DFT results

Q: What does r²SCAN give for LuIn₂Al in P4/mmm?
A: The unit cell volume (4 atoms) is 87.04 Å³.

Q: What does GGA-PBEsol give for AgZnHgI₅ in P1?
A: The unit cell volume is 317.3 Å³ and the number of formula units Z is 1.

Task: estimate the r²SCAN+rVV10 result for Na2SnSe3 in Cc.
Answer: cell volume (Z = 4) 720.5 Å³

Task: estimate the r²SCAN result for MoPt₂Zn in P4/mmm.
Answer: cell volume (Z = 1) 58.72 Å³